Calculated properties

Crystal; Symmetry; System; Method; Result
ThPu₂Se₃; C2/m, monoclinic; -; r²SCAN+rVV10; "E_hull 10 meV per atom; E_coh per atom 5.50 eV per atom; Fermi-level density of states 0.62 per eV per atom; bare electronic specific heat coefficient γ 8.76 mJ/(mol K²); density 10.46 g/cm3; SOC-corrected formation energy -1.811 eV per atom"
WNi₁₂Zn₃; P4/mmm, tetragonal; -; DFT (r2SCAN); "E_hull 13 meV per atom; E_coh per atom 4.38 eV per atom; Fermi-level density of states 0.59 per eV per atom; bare electronic specific heat coefficient γ 22.1 mJ/(mol K²); density 10.09 g/cm3; SOC-corrected formation energy -0.112 eV per atom"
Ni₂GaO₄; Fd3̄m, cubic; -; r²SCAN+U; "isochoric molar heat capacity at 50 K 12.6 J/(mol K); isochoric molar heat capacity at 100 K 49.7 J/(mol K); isochoric molar heat capacity at 200 K 107.8 J/(mol K); isochoric molar heat capacity at 298 K 136.5 J/(mol K); isochoric molar heat capacity at 600 K 163.1 J/(mol K); isochoric molar heat capacity at 1000 K 170.1 J/(mol K)"
CaMgAu₂Sb₂; Pm, monoclinic; -; DFT (r2SCAN); "E_hull 11 meV per atom; E_coh per atom 3.31 eV per atom; Fermi-level density of states 0.05 per eV per atom; bare electronic specific heat coefficient γ 0.78 mJ/(mol K²); density 8.00 g/cm3; SOC-corrected formation energy -0.705 eV per atom"
Cs₂LiInCl₆; R3̄m, rhombohedral; -; r²SCAN+rVV10; "vibrational entropy S_vib at T = 50 K 69 J/(mol K); vibrational entropy S_vib at T = 100 K 168 J/(mol K); vibrational entropy S_vib at T = 200 K 310 J/(mol K); vibrational entropy S_vib at T = 298 K 403 J/(mol K); vibrational entropy S_vib at T = 600 K 573 J/(mol K); vibrational entropy S_vib at T = 1000 K 700 J/(mol K)"
Ni₂GeSe₃; Cc, monoclinic; -; DFT (r2SCAN); "E_hull 137 meV per atom; E_coh per atom 3.67 eV per atom; Fermi-level density of states 0.67 per eV per atom; bare electronic specific heat coefficient γ 9.54 mJ/(mol K²); density 5.82 g/cm3"
Y₄PTe₂Se; P2/m, monoclinic; -; r²SCAN+rVV10; "E_hull 8 meV per atom; E_coh per atom 5.41 eV per atom; Fermi-level density of states 0.37 per eV per atom; bare electronic specific heat coefficient γ 6.88 mJ/(mol K²); density 5.75 g/cm3; SOC-corrected formation energy -1.830 eV per atom"
Heusler SmAg₂In; -; -; DFT (r2SCAN); "vibrational entropy S_vib at T = 50 K 38.0 J/(mol K); vibrational entropy S_vib at T = 100 K 88.8 J/(mol K); vibrational entropy S_vib at T = 200 K 152.4 J/(mol K); vibrational entropy S_vib at T = 298 K 191.2 J/(mol K); vibrational entropy S_vib at T = 600 K 260.0 J/(mol K); vibrational entropy S_vib at T = 1000 K 311.2 J/(mol K)"
Ce₆PaS₁₂; R3̄, rhombohedral; -; r²SCAN+rVV10; "E_hull 20 meV per atom; E_coh per atom 5.93 eV per atom; Fermi-level density of states 1.06 per eV per atom; bare electronic specific heat coefficient γ 47.5 mJ/(mol K²); density 4.83 g/cm3; SOC-corrected formation energy -2.254 eV per atom"
Ir3Co4Pt; P4mm; (110) surface, 3.7 Å film; PBEsol+DMFT; Sommerfeld coefficient γ 188.64 mJ/(mol K²)
ScNi8P2; C2/m; -; DFT (r2SCAN); "E_hull 40 meV per atom; E_coh per atom 4.87 eV per atom; Fermi-level density of states 0.65 per eV per atom; bare electronic specific heat coefficient γ 16.9 mJ/(mol K²); density 7.51 g/cm3"
CeCr₂Al₂₀; Fd3̄m, cubic; -; DFT (r2SCAN); "isochoric molar heat capacity at 50 K 74 J/(mol K); isochoric molar heat capacity at 100 K 253 J/(mol K); isochoric molar heat capacity at 200 K 446 J/(mol K); isochoric molar heat capacity at 298 K 508 J/(mol K); isochoric molar heat capacity at 600 K 557 J/(mol K); isochoric molar heat capacity at 1000 K 568 J/(mol K)"
MgAg₈Ga₄; C2/m, monoclinic; -; DFT (r2SCAN); "E_hull 38 meV per atom; E_coh per atom 2.78 eV per atom; Fermi-level density of states 0.27 per eV per atom; bare electronic specific heat coefficient γ 8.3 mJ/(mol K²); density 8.76 g/cm3"
Ti₅In₂C₃; R3̄m, rhombohedral; -; DFT (r2SCAN); "E_hull 1 meV per atom; E_coh per atom 5.96 eV per atom; Fermi-level density of states 0.28 per eV per atom; bare electronic specific heat coefficient γ 6.7 mJ/(mol K²); density 5.98 g/cm3"
TiCo₈; I4/mmm, tetragonal; -; PBEsol+DMFT; Sommerfeld coefficient γ 101.16 mJ/(mol K²)
Ca₂Sn₃O₈; C2/m, monoclinic; -; DFT (r2SCAN); "vibrational entropy S_vib at T = 50 K 13 J/(mol K); vibrational entropy S_vib at T = 100 K 55 J/(mol K); vibrational entropy S_vib at T = 200 K 153 J/(mol K); vibrational entropy S_vib at T = 298 K 243 J/(mol K); vibrational entropy S_vib at T = 600 K 439 J/(mol K); vibrational entropy S_vib at T = 1000 K 598 J/(mol K)"